{"formula": "Ca₃Lu₂Ge₃O₁₂ garnet", "xc": "r2SCANh", "calculated band gap [eV]": 4.86}
{"formula": "Cs2S", "sg": "Fm-3m", "case": "no spin", "xc": "r2SCAN+rVV10", "calculated band gap [eV]": 2.22}
{"formula": "Y₂HfSiO₇", "sg": "No. 8", "xc": "PBEsol", "calculated band gap [eV]": 4.65}
{"formula": "MgAc2ZrO6", "sg": "C2/m", "xc": "r2SCAN", "calculated band gap [eV]": 4.94}